First-principles data

PBEsol+DMFT predicts that the Ta-Mn-Ni compound Ta₅Mn₄Ni in P4/mmm has an electronic specific heat coefficient of 17.10 mJ/(mol K²).
r2SCAN, harmonic predicts that ordered MnHg₀.₅Cd₀.₅ in P4/mmm has an upper-to-lower edge frequency ratio of the lowest phonon band gap (r2SCAN, 1 if no gap) of 1.24, a phonon zero-point energy computed with the r2SCAN functional of 21.6 meV atom⁻¹ and a phonon entropy at 298 K calculated with r2SCAN of 85.6 J/(mol K).
DFT-r2SCAN predicts that the Mg-Mn-Au compound Mg₄MnAu₅ in P4/mmm has an energy above the convex hull of 8 meV atom⁻¹, a cohesion energy of 3.27 eV per atom, a D(E_F) of 0.29 per eV per atom, an unrenormalized Sommerfeld coefficient γ_0 of 6.9 mJ/(mol K²), a density ρ of 10.91 g/cm³ and a DFT+SOC formation energy of -0.559 eV per atom.
PBEsol+DMFT gives the molybdenum gallium carbide Mo₂GaC in P6̄m2 (+1.5% shear strain between [1-100] and [11-20]) an electronic specific heat coefficient of 6.100 mJ/(mol K²).
PBEsol+DMFT gives the nickel aluminum silicide Ni₉Al₂Si in P4/mmm an electronic specific heat coefficient of 47.38 mJ/(mol K²).
DFT-r2SCAN predicts that the Hf-Pt-Zn compound Hf₂PtZn in Amm2 has an energy above the convex hull of 50 meV atom⁻¹, a cohesion energy of 5.65 eV per atom, a D(E_F) of 0.71 per eV per atom, an unrenormalized Sommerfeld coefficient γ_0 of 6.68 mJ/(mol K²), a density ρ of 13.94 g/cm³ and a DFT+SOC formation energy of -0.688 eV per atom.
DFT-r2SCAN predicts that Zr3NiPt2Zn2Al in Amm2 has an energy above the convex hull of 4 meV atom⁻¹, a cohesion energy of 5.23 eV per atom, a D(E_F) of 0.58 per eV per atom, an unrenormalized Sommerfeld coefficient γ_0 of 12.24 mJ/(mol K²), a density ρ of 9.63 g/cm³ and a DFT+SOC formation energy of -0.832 eV per atom.
DFT-r2SCAN predicts that the Sc-Rh-Pt-Ga compound Sc₃RhPt₂Ga₃ in P6̄2m has an energy above the convex hull of 0.0 meV atom⁻¹, a cohesion energy of 5.24 eV per atom, a D(E_F) of 0.68 per eV per atom, an unrenormalized Sommerfeld coefficient γ_0 of 14.40 mJ/(mol K²), a density ρ of 9.11 g/cm³ and a DFT+SOC formation energy of -1.081 eV per atom.
DFT-r2SCAN predicts that the Sc-Pt-Cu compound ScPt₂Cu in I4/mmm has an energy above the convex hull of 38 meV atom⁻¹, a cohesion energy of 5.74 eV per atom, a D(E_F) of 0.32 per eV per atom, an unrenormalized Sommerfeld coefficient γ_0 of 3.04 mJ/(mol K²), a density ρ of 13.59 g/cm³ and a DFT+SOC formation energy of -0.891 eV per atom.
DFT-r2SCAN predicts that the iron nickel silicide FeNi₉Si₂ in P4/mmm has an energy above the convex hull of 15 meV atom⁻¹, a cohesion energy of 4.98 eV per atom, a D(E_F) of 0.46 per eV per atom, an unrenormalized Sommerfeld coefficient γ_0 of 13.1 mJ/(mol K²) and a density ρ of 8.38 g/cm³.
DFT-r2SCAN predicts that the Y-Ag-Al compound Y₅AgAl₂ in I4/mcm has an energy above the convex hull of 34 meV atom⁻¹, a cohesion energy of 4.13 eV per atom, a D(E_F) of 0.74 per eV per atom, an unrenormalized Sommerfeld coefficient γ_0 of 14.00 mJ/(mol K²) and a density ρ of 4.63 g/cm³.
DFT-r2SCAN gives CuAlTeSe in Cc an isochoric heat capacity C_V at T = 50 K of 34.0 J/(mol K), an isochoric heat capacity C_V at T = 100 K of 63.2 J/(mol K), an isochoric heat capacity C_V at T = 200 K of 86.0 J/(mol K), an isochoric heat capacity C_V at T = 298 K of 92.8 J/(mol K), an isochoric heat capacity C_V at T = 600 K of 98.0 J/(mol K) and an isochoric heat capacity C_V at T = 1000 K of 99.2 J/(mol K).
DFT-r2SCAN gives the zinc hafnium nitride ZnHf₆N₃ in P2₁/m an energy above the convex hull of 93 meV atom⁻¹, a cohesion energy of 6.60 eV per atom, a D(E_F) of 0.44 per eV per atom, an unrenormalized Sommerfeld coefficient γ_0 of 10.4 mJ/(mol K²), a density ρ of 12.84 g/cm³ and a DFT+SOC formation energy of -1.202 eV per atom.
DFT-r2SCAN gives the Sc-Mg-Pd compound Sc₄Mg₃Pd in P4/mmm an energy above the convex hull of 25 meV atom⁻¹, a cohesion energy of 3.42 eV per atom, a D(E_F) of 0.69 per eV per atom, an unrenormalized Sommerfeld coefficient γ_0 of 13.04 mJ/(mol K²) and a density ρ of 3.42 g/cm³.
DFT-r2SCAN predicts that La2Au4InGa3 in P-4m2 has an energy above the convex hull of 6 meV atom⁻¹, a cohesion energy of 3.99 eV per atom, a D(E_F) of 0.55 per eV per atom, an unrenormalized Sommerfeld coefficient γ_0 of 13.0 mJ/(mol K²), a density ρ of 10.66 g/cm³ and a DFT+SOC formation energy of -0.762 eV per atom.
DFT-r2SCAN gives the La-Ir-Ag compound La₄Ir₂Ag₅ in P2/m an energy above the convex hull of 55 meV atom⁻¹, a cohesion energy of 4.45 eV per atom, a D(E_F) of 0.44 per eV per atom, an unrenormalized Sommerfeld coefficient γ_0 of 11.3 mJ/(mol K²), a density ρ of 9.02 g/cm³ and a DFT+SOC formation energy of -0.413 eV per atom.
PBEsol+DMFT predicts that the Pd-Co compound Pd₄Co₅ in I4/mmm has an electronic specific heat coefficient of 301.95 mJ/(mol K²).
r2SCAN+rVV10 gives the silver bismuth telluride Ag₃BiTe₃ in R3̄ an isochoric heat capacity C_V at T = 50 K of 112.0 J/(mol K), an isochoric heat capacity C_V at T = 100 K of 153.3 J/(mol K), an isochoric heat capacity C_V at T = 200 K of 168.7 J/(mol K), an isochoric heat capacity C_V at T = 298 K of 172.2 J/(mol K), an isochoric heat capacity C_V at T = 600 K of 173.6 J/(mol K) and an isochoric heat capacity C_V at T = 1000 K of 174.3 J/(mol K).
PBEsol+DMFT predicts that Zr6Cr3Ir2Au in Cmmm has an electronic specific heat coefficient of 49.38 mJ/(mol K²).
r2SCAN+rVV10 gives Ag₂BiAsTe₄ in P2/m an energy above the convex hull of 43 meV atom⁻¹, a cohesion energy of 2.82 eV per atom, a D(E_F) of 0.18 per eV per atom, an unrenormalized Sommerfeld coefficient γ_0 of 3.28 mJ/(mol K²), a density ρ of 7.71 g/cm³ and a DFT+SOC formation energy of -0.048 eV per atom.
PBEsol+DMFT predicts that the Cr-Rh compound Cr₂Rh₃ in I4/mmm (+4.5% shear strain between [110] and [001]) has an electronic specific heat coefficient of 16.155 mJ/(mol K²).
PBEsol+DMFT gives the Y-V-Ru compound YV₂Ru₃ in P4/mmm an electronic specific heat coefficient of 15.846 mJ/(mol K²).
DFT-r2SCAN gives the silver protactinium fluoride Ag₂PaF₈ in Fmm2 an energy above the convex hull of 0.0 meV atom⁻¹, a cohesion energy of 4.54 eV per atom, a D(E_F) of 0.07 per eV per atom, an unrenormalized Sommerfeld coefficient γ_0 of 1.8 mJ/(mol K²), a density ρ of 5.93 g/cm³ and a DFT+SOC formation energy of -2.809 eV per atom.
r2SCAN+rVV10 gives the silver ruthenium chloride Ag₃RuCl₇ in Cm an energy above the convex hull of 50 meV atom⁻¹, a cohesion energy of 2.99 eV per atom, a D(E_F) of 0.12 per eV per atom, an unrenormalized Sommerfeld coefficient γ_0 of 3.2 mJ/(mol K²) and a density ρ of 4.55 g/cm³.
DFT-r2SCAN predicts that the zinc manganese gallium sulfide ZnMnGa₄S₈ in C2 has an isochoric heat capacity C_V at T = 50 K of 77 J/(mol K), an isochoric heat capacity C_V at T = 100 K of 171 J/(mol K), an isochoric heat capacity C_V at T = 200 K of 274 J/(mol K), an isochoric heat capacity C_V at T = 298 K of 311 J/(mol K), an isochoric heat capacity C_V at T = 600 K of 339 J/(mol K) and an isochoric heat capacity C_V at T = 1000 K of 346 J/(mol K).
r2SCAN+rVV10 gives amorphous 43.2Al₂O₃·40HfO₂·16.8La₂O₃ (remark: a learned potential made the glass) a phonon entropy S_ph (T = 300 K) of 2.15 k_B per atom and a zero-point energy per atom of 76.2 meV atom⁻¹.
r2SCAN+rVV10 predicts that amorphous 61.1HfO₂·30.6Sc₂O₃·8.3Y₂O₃ (remark: a learned potential made the glass) has a phonon entropy S_ph (T = 300 K) of 2.35 k_B per atom and a zero-point energy per atom of 66.9 meV atom⁻¹.
DFT-r2SCAN gives Au₇In₃ with 7/18 of the In sublattice occupied by Pb (remark: it fails the test of stability) a volume change on formation from the elements of -1.41 %, a heat of formation (ΔH_form) of -0.109 eV/atom and a signed distance to the convex hull of competing phases (negative if stable) of 0.017 eV/atom.
PET-OMAD-S (machine-learned potential) predicts that Sc₂Se₂Te in Immm has a lowest Γ-point phonon frequency excluding acoustic modes (imaginary reported as negative) of 45.07 1/cm, a mean linear thermal expansivity at 300 K of 12.79 10⁻⁶/K, a Grüneisen coefficient at a temperature of 300 K of 0.994, a heat capacity at 300 K under constant pressure of 120.05 J/(mol K) and an entropy at 298.15 K of 188.85 J/(mol K).
DFT-r2SCAN predicts that BaCaAu2 in P4/mmm has an energy above the convex hull of 45 meV atom⁻¹, a cohesion energy of 3.52 eV per atom, a D(E_F) of 0.65 per eV per atom, an unrenormalized Sommerfeld coefficient γ_0 of 6.12 mJ/(mol K²), a density ρ of 8.65 g/cm³ and a DFT+SOC formation energy of -0.772 eV per atom.
r2SCAN+U gives ZnVO(PO₄) in C2/c a 50 K vibrational entropy of 14.4 J/(mol K), a 100 K vibrational entropy of 41.6 J/(mol K), a 200 K vibrational entropy of 98.4 J/(mol K), a 298 K vibrational entropy of 146.4 J/(mol K), a 600 K vibrational entropy of 256.8 J/(mol K) and a 1000 K vibrational entropy of 350.4 J/(mol K).
PBEsol+DMFT predicts that the Ir-Rh compound Ir₇Rh₂ in P3̄1m has an electronic specific heat coefficient of 22.527 mJ/(mol K²).